[r²SCAN] NbO2 (P21/c, monoclinic), at T = 600 K: median free path (heat carriers) = 11 nm, median speed (heat carriers) = 3.5 km/s, median lifetime (heat carriers) = 3.1 ps
[r²SCAN] RbYO2 (R-3m), at 300 K: median free path (heat carriers) = 15 nm, median speed (heat carriers) = 3.0 km/s, median lifetime (heat carriers) = 6.6 ps
[r²SCAN+rVV10] CaP4Sr2 (Fdd2, orthorhombic), at T = 600 K: median free path (heat carriers) = 23 nm, median speed (heat carriers) = 2.9 km/s, median lifetime (heat carriers) = 6.6 ps
[r²SCAN+rVV10] Ba2Bi2Mn2O (P63/mmc, hexagonal), at T = 600 K: median free path (heat carriers) = 16 nm, median speed (heat carriers) = 1.6 km/s, median lifetime (heat carriers) = 11 ps